Calculated properties

DFT-PBEsol predicts that Sc6As4SeS (space group C2, no. 5) has a cell volume (24 atoms) of 465.5 Å³.

MACE-MPA-0 (machine-learned potential) predicts that GaInAsP (space group P1, no. 1) has a cell volume (24 atoms) of 634.2 Å³.

WC gives CsGeN (space group P4/nmm, no. 129) a volume of the unit cell (Z = 2) of 185.6 Å³.

MACE-MPA-0 (machine-learned potential) gives PdMn4Sc5 (space group P4/mmm, no. 123) a cell volume V (Z = 1) of 175.8 Å³ and a volume per atom of 17.58 Å³.

DFT-r2SCAN predicts that ScTi2Mo (space group P4/mmm) has a conventional cell volume (4 atoms) of 74.04 Å³ and a volume per atom of 18.51 Å³.

DFT (LDA) gives In4Se3S (space group Pm) a cell volume V of 217.6 Å³ and a number of formula units Z of 1.

DFT-r2SCAN predicts that AuPd6Mn2 (space group Fmmm, no. 69) has a unit cell volume of 544.7 Å³, a number of formula units Z of 4 and a volume per atom of 15.13 Å³.

DFT (LDA) predicts that Pb2ZnO2Br2 (space group C2/m) has a volume of the unit cell of 281.9 Å³ and a number of formula units Z of 2.

DFT-PBEsol predicts that Ga2InAl5Sb2As6 (space group Pm, no. 6) has a conventional cell volume of 399.5 Å³ and a number of formula units Z of 1.

DFT-r2SCAN predicts that Rb3KH4Po4 (space group Imm2, no. 44) has a unit cell volume of 800.0 Å³ and a number of formula units Z of 2.

DFT-HSE06 gives Sn2NiRhCa (space group I-4m2, no. 119) a volume of the conventional unit cell of 210.8 Å³ and a number of formula units Z of 2.

DFT-PBEsol predicts that Ga4Al2NP3As2 (space group Pm, no. 6) has a conventional cell volume of 231.5 Å³ and a number of atoms in the cell of 12.

DFT-PBE predicts that CrVSe2 (space group C2/m, no. 12) has a unit cell volume (Z = 2) of 144.7 Å³.

MS0 predicts that Rb5AgO2S (space group P4/mmm) has a volume of the unit cell (9 atoms) of 289.7 Å³.

DFT (LDA) predicts that In2AlAs3 (space group P3m1) has a cell volume (Z = 1) of 153.7 Å³.

DFT-r2SCAN gives InAu6Sr2 (space group P-3m1, no. 164) a volume of the unit cell of 205.4 Å³ and a number of atoms in the cell of 9.

MACE-MPA-0 (machine-learned potential) gives Bi2SrBaO2S3 (space group Cm, no. 8) a unit cell volume of 444.8 Å³ and a number of formula units Z of 2.

DFT-HSE06 gives MgCd2AsClI2 (space group Pm) a unit cell volume (7 atoms) of 247.5 Å³ and a volume per atom of 35.35 Å³.

r²SCAN+U predicts that Cr2O3 (space group R32, no. 155) has a unit cell volume (hexagonal axes) of 581.4 Å³, a number of formula units Z of 12 and a volume per atom of 9.690 Å³.

DFT-HSE06 gives AgLi5As2 (space group P3m1, no. 156) a unit cell volume (8 atoms) of 129.9 Å³ and a volume per atom of 16.24 Å³.

DFT-r2SCAN gives Cr2B3 (space group Cmcm, no. 63) a cell volume (Z = 4) of 161.0 Å³.

r²SCAN+U gives MnCuBi2O6 (space group C2, no. 5) a volume of the unit cell of 239.8 Å³ and a number of formula units Z of 2.

PBEsol+D3 predicts that AuBa2P (space group Fm-3m, no. 225) has a cell volume (Z = 4) of 460.5 Å³ and a volume per atom of 28.78 Å³.

HSE06+D3 predicts that C6N4 (space group P21/c) has a cell volume V (20 atoms) of 316.8 Å³.